Q: What does DFT (r2SCAN) give for La10Sn3Sb3 (P-62m, #189)?
A: The mean atoms-in-molecules (AIM) charge on La is 1.12 e, the mean atoms-in-molecules (AIM) charge on Sn is -1.94 e and the mean atoms-in-molecules (AIM) charge on Sb is -1.81 e.

Q: What does DFT (r2SCAN) give for Mn3ZnC (Pm-3m, #221)?
A: The mean atoms-in-molecules (AIM) charge on Mn is 0.71 e, the mean atoms-in-molecules (AIM) charge on Zn is -0.43 e and the mean atoms-in-molecules (AIM) charge on C is -1.71 e.

Task: estimate the DFT (r2SCAN) result for lead aluminate (PbAl2O4) (Ama2, #40).
Answer: mean atoms-in-molecules (AIM) charge on Pb 1.41 e, mean atoms-in-molecules (AIM) charge on Al 2.56 e and mean atoms-in-molecules (AIM) charge on O -1.63 e

Task: estimate the r2SCAN+rVV10 result for CsTlTiTe3 (C2/c).
Answer: mean atoms-in-molecules (AIM) charge on Cs 0.78 e, mean atoms-in-molecules (AIM) charge on Tl 0.45 e, mean atoms-in-molecules (AIM) charge on Ti 1.52 e and mean atoms-in-molecules (AIM) charge on Te -0.92 e

Task: estimate the r2SCAN+rVV10 result for Ag4Cl5 (P-1, #2).
Answer: mean atoms-in-molecules (AIM) charge on Ag 0.68 e and mean atoms-in-molecules (AIM) charge on Cl -0.55 e

Q: What does r2SCAN+rVV10 give for Rb4LiPa3Te8 (R-3m, #166)?
A: The mean atoms-in-molecules (AIM) charge on Rb is 0.77 e, the mean atoms-in-molecules (AIM) charge on Li is 0.91 e, the mean atoms-in-molecules (AIM) charge on Pa is 1.87 e and the mean atoms-in-molecules (AIM) charge on Te is -1.20 e.

Task: estimate the r2SCAN+rVV10 result for AuInSe2 (C2, #5).
Answer: mean atoms-in-molecules (AIM) charge on Au 0.01 e, mean atoms-in-molecules (AIM) charge on In 1.11 e and mean atoms-in-molecules (AIM) charge on Se -0.56 e

Task: estimate the r2SCAN+rVV10 result for LiBrO4·3H2O (P6_3mc, #186).
Answer: mean atoms-in-molecules (AIM) charge on Li 0.91 e, mean atoms-in-molecules (AIM) charge on H 0.62 e, mean atoms-in-molecules (AIM) charge on Br 2.80 e and mean atoms-in-molecules (AIM) charge on O -1.06 e

Q: What does DFT (r2SCAN) give for Nb3Ni4Ge4 (Immm, #71)?
A: The mean atoms-in-molecules (AIM) charge on Nb is 1.16 e, the mean atoms-in-molecules (AIM) charge on Ni is -0.34 e and the mean atoms-in-molecules (AIM) charge on Ge is -0.53 e.

Task: estimate the DFT (r2SCAN) result for yttrium tetraboride (YB4) (P4/mbm, #127).
Answer: mean atoms-in-molecules (AIM) charge on Y 1.79 e and mean atoms-in-molecules (AIM) charge on B -0.45 e

Q: What does DFT (r2SCAN) give for LaMgGa3 (I-4m2)?
A: The mean atoms-in-molecules (AIM) charge on La is 1.38 e, the mean atoms-in-molecules (AIM) charge on Mg is 1.50 e and the mean atoms-in-molecules (AIM) charge on Ga is -0.96 e.

Task: estimate the r2SCAN+rVV10 result for AcH2I3 (C2/m, #12).
Answer: mean atoms-in-molecules (AIM) charge on Ac 2.06 e, mean atoms-in-molecules (AIM) charge on H -0.01 e and mean atoms-in-molecules (AIM) charge on I -0.68 e

Q: What does r2SCAN+U give for K4CuSi2O7 (P-1, #2)?
A: The mean atoms-in-molecules (AIM) charge on K is 0.86 e, the mean atoms-in-molecules (AIM) charge on Cu is 1.07 e, the mean atoms-in-molecules (AIM) charge on Si is 3.29 e and the mean atoms-in-molecules (AIM) charge on O is -1.58 e.

Task: estimate the DFT (r2SCAN) result for La2AuAl3 (P6_3/mmc, #194).
Answer: mean atoms-in-molecules (AIM) charge on La 1.06 e, mean atoms-in-molecules (AIM) charge on Au -2.23 e and mean atoms-in-molecules (AIM) charge on Al 0.04 e

Q: What does r2SCAN+rVV10 give for La2CuTe4 (P2_1, #4)?
A: The mean atoms-in-molecules (AIM) charge on La is 1.70 e, the mean atoms-in-molecules (AIM) charge on Cu is 0.13 e and the mean atoms-in-molecules (AIM) charge on Te is -0.88 e.

Q: What does DFT (r2SCAN) give for Yb3Pd2Ga9 (Immm)?
A: The mean atoms-in-molecules (AIM) charge on Yb is 1.38 e, the mean atoms-in-molecules (AIM) charge on Pd is -0.79 e and the mean atoms-in-molecules (AIM) charge on Ga is -0.28 e.

Q: What does DFT (r2SCAN) give for LiCdInF6 (P4_2nm, #102)?
A: The mean atoms-in-molecules (AIM) charge on Li is 0.93 e, the mean atoms-in-molecules (AIM) charge on Cd is 1.52 e, the mean atoms-in-molecules (AIM) charge on In is 2.20 e and the mean atoms-in-molecules (AIM) charge on F is -0.77 e.

Task: estimate the DFT (r2SCAN) result for Cs2In2(Te4O10)(TeO3)2 (P-1, #2).
Answer: mean atoms-in-molecules (AIM) charge on Cs 0.91 e, mean atoms-in-molecules (AIM) charge on In 2.05 e, mean atoms-in-molecules (AIM) charge on Te 2.32 e and mean atoms-in-molecules (AIM) charge on O -1.24 e

Task: estimate the DFT (r2SCAN) result for YPdAl3 (P2_1/m, #11).
Answer: mean atoms-in-molecules (AIM) charge on Y 1.53 e, mean atoms-in-molecules (AIM) charge on Pd -3.41 e and mean atoms-in-molecules (AIM) charge on Al 0.63 e

Task: estimate the DFT (r2SCAN) result for SrCu3In3 (Pmmn).
Answer: mean atoms-in-molecules (AIM) charge on Sr 1.37 e, mean atoms-in-molecules (AIM) charge on Cu -0.46 e and mean atoms-in-molecules (AIM) charge on In 0.01 e

Q: What does DFT (r2SCAN) give for La3CuAl2O9 (P-3m1, #164)?
A: The mean atoms-in-molecules (AIM) charge on La is 2.16 e, the mean atoms-in-molecules (AIM) charge on Cu is 1.49 e, the mean atoms-in-molecules (AIM) charge on Al is 2.59 e and the mean atoms-in-molecules (AIM) charge on O is -1.46 e.

Q: What does DFT (r2SCAN) give for YScRuRh (P4mm, #99)?
A: The mean atoms-in-molecules (AIM) charge on Y is 1.52 e, the mean atoms-in-molecules (AIM) charge on Sc is 1.54 e, the mean atoms-in-molecules (AIM) charge on Ru is -1.57 e and the mean atoms-in-molecules (AIM) charge on Rh is -1.49 e.

Q: What does r2SCAN+rVV10 give for C4H8Cl2O (C2/c, #15)?
A: The mean atoms-in-molecules (AIM) charge on C is 0.27 e, the mean atoms-in-molecules (AIM) charge on H is 0.08 e, the mean atoms-in-molecules (AIM) charge on O is -1.22 e and the mean atoms-in-molecules (AIM) charge on Cl is -0.26 e.

Task: estimate the DFT (r2SCAN) result for Sc4ZrP5 (Immm, #71).
Answer: mean atoms-in-molecules (AIM) charge on Sc 1.70 e, mean atoms-in-molecules (AIM) charge on Zr 1.85 e and mean atoms-in-molecules (AIM) charge on P -1.73 e

Q: What does DFT (r2SCAN) give for Ta2Nb5W5 (C2/m, #12)?
A: The mean atoms-in-molecules (AIM) charge on Ta is 0.19 e, the mean atoms-in-molecules (AIM) charge on Nb is 0.48 e and the mean atoms-in-molecules (AIM) charge on W is -0.56 e.

Q: What does DFT (r2SCAN) give for KRhF6 (R-3, #148)?
A: The mean atoms-in-molecules (AIM) charge on K is 0.93 e, the mean atoms-in-molecules (AIM) charge on Rh is 2.28 e and the mean atoms-in-molecules (AIM) charge on F is -0.54 e.

Q: What does DFT (r2SCAN) give for BaMgAg2 (Pmmn)?
A: The mean atoms-in-molecules (AIM) charge on Ba is 1.21 e, the mean atoms-in-molecules (AIM) charge on Mg is 1.25 e and the mean atoms-in-molecules (AIM) charge on Ag is -1.23 e.

Q: What does r2SCAN+rVV10 give for Na4Bi3MnSe8 (R-3m)?
A: The mean atoms-in-molecules (AIM) charge on Na is 0.85 e, the mean atoms-in-molecules (AIM) charge on Bi is 1.18 e, the mean atoms-in-molecules (AIM) charge on Mn is 1.23 e and the mean atoms-in-molecules (AIM) charge on Se is -1.02 e.

Q: What does DFT (r2SCAN) give for Rb2AgNbO4 (I-4, #82)?
A: The mean atoms-in-molecules (AIM) charge on Rb is 0.85 e, the mean atoms-in-molecules (AIM) charge on Ag is 0.63 e, the mean atoms-in-molecules (AIM) charge on Nb is 2.61 e and the mean atoms-in-molecules (AIM) charge on O is -1.24 e.

Task: estimate the DFT (r2SCAN) result for ordered Ga0.375Al0.625 (Fmmm, #69).
Answer: mean atoms-in-molecules (AIM) charge on Ga -0.65 e and mean atoms-in-molecules (AIM) charge on Al 0.39 e

Q: What does r2SCAN+rVV10 give for digallium tetraiodide (GaI2) (R3c, #161)?
A: The mean atoms-in-molecules (AIM) charge on Ga is 0.81 e and the mean atoms-in-molecules (AIM) charge on I is -0.41 e.

Task: estimate the DFT (r2SCAN) result for LiMnIO6 (P312, #149).
Answer: mean atoms-in-molecules (AIM) charge on Li 0.93 e, mean atoms-in-molecules (AIM) charge on Mn 1.99 e, mean atoms-in-molecules (AIM) charge on I 3.60 e and mean atoms-in-molecules (AIM) charge on O -1.09 e